| formula | space group | theory | result |
|---|---|---|---|
| BaSi2O5 | Cmce | HSE06 hybrid DFT | cell volume V 715.5 Å³; number of atoms in the cell 64; volume per atom 11.18 Å³ |
| Sc2AlHg | Fm-3m | MS0 | cell volume V 330.8 Å³; number of formula units Z 4 |
| Hf2Ga3 | Cmcm | DFT (PBEsol) | cell volume V (Z = 4) 348.8 Å³; volume per atom 17.44 Å³ |
| Ba2MgAg4Ga3 | P-4m2 | r2SCAN meta-GGA | cell volume V (10 atoms) 240.4 Å³ |
| Se | Pm-3m | PBE+D3(BJ) | cell volume V 21.69 Å³; number of atoms in the cell 1; volume per atom 21.69 Å³ |
| Ca2AsCl | R-3m | r²SCAN+rVV10 | cell volume V (hexagonal axes, 12 atoms) 313.6 Å³ |
| ordered Ge0.5Sn0.5O2 | Pmmm | DFT (PBEsol) | cell volume V (12 atoms) 130.8 Å³ |
| TaWNbC3 | P3m1 | MS2 | cell volume V 64.81 Å³; number of atoms in the cell 6; volume per atom 10.80 Å³ |
| Rb2SiBrI5 | I4mm | MACE-MPA-0 (machine-learned potential) | cell volume V (Z = 2) 738.3 Å³ |
| Sc4N3 | R-3m | r2SCAN meta-GGA | cell volume V (hexagonal axes) 280.8 Å³; number of formula units Z 3 |
| Li2CdO2 | P-3m1 | r2SCAN meta-GGA | cell volume V (Z = 1) 50.65 Å³; volume per atom 10.13 Å³ |
| ZnNiH3 | Pm-3m | DFT (PBEsol) | cell volume V 35.02 Å³; number of atoms in the cell 5; volume per atom 7.004 Å³ |
| LiAl7 | Fm-3m | r2SCAN meta-GGA | cell volume V (Z = 4) 512.0 Å³; volume per atom 16.00 Å³ |
| CdHgZn5Se7 | R3m | CAM-B3LYP | cell volume V (hexagonal axes, Z = 3) 1044 Å³ |
| Au2GeS3 | Cc | optB88-vdW | cell volume V 547.8 Å³; number of atoms in the cell 24; volume per atom 22.83 Å³ |
| Na6InSn2 | Cmcm | r2SCAN meta-GGA | cell volume V 951.8 Å³; number of atoms in the cell 36; volume per atom 26.44 Å³ |